DFT results

* chalcopyrite silver aluminium selenide (space group I4̄2d, No. 122), Ti replacing Al, 1/10 substitution: BEEF-vdW (remark: doubtful: it includes the strain energy of another functional's geometry) substitution energy E_sub 0.19 eV
* ZrTi₂Nb₂N₅ (space group I4mm, No. 107), As replacing N (next to 5 Ti and 1 Zr), 1/25 substitution: r2SCAN substitution energy E_sub 3.92 eV